DFT results

We ran r²SCAN+rVV10 shifted to the HSE06 gap on HoPbCsCl$_{6}$ [P312, trigonal] and found that its ordinary refractive index at 589 nm is 1.77 and its real part of the refractive index for E ∥ c at 589 nm is 1.73.

When ZrAu2Zn6 [C2/m] is calculated with DFT (r2SCAN), the dip position in the reflection spectrum is 530 nm and the minimum reflectance of the dip is 60 %.

When Al3AsTe3 [Cm] is calculated with r²SCAN+rVV10 and r²SCAN, the mean polar LO phonon energy is 33 meV.

When BaCuBr3 [P21/c] is calculated with r²SCAN+rVV10, the 5p-projected electron count per Ba site in the occupied bands is 6.0, the normalized first moment of the occupied Ba 5p projected density of states about the VBM is -12.84 eV, the 3d-projected electron count per Cu site in the occupied bands is 9.8, the normalized first moment of the occupied Cu 3d projected density of states about the VBM is -0.95 eV, the 4p-projected electron count per Br site in the occupied bands is 5.7 and the normalized first moment of the occupied Br 4p projected density of states about the VBM is -3.10 eV.

When Ga4Sn [C2/m] is calculated with DFT (r2SCAN), the average Bader volume of Ga is 19.9 Å3 and the average Bader volume of Sn is 26.6 Å3.

When K$_{3}$RbN$_{4}$F$_{2}$ [Cm, monoclinic] (at 15 GPa) is calculated with DFT (r2SCAN), the lowest zone-center optical phonon frequency (negative if imaginary) is 67.12 1/cm.

When Al$_{2}$ZnMg$_{6}$ [P$\bar{6}$2m, hexagonal] is calculated with DFT (r2SCAN), the real permittivity ε′ at 633 nm is -33 and the dielectric loss factor ε″ at 633 nm wavelength is 25.

When Tl2MgCr3F12 [R-3m] is calculated with r²SCAN+U, the total magnetic moment per atom is 0.56 Bohr magnetons per atom.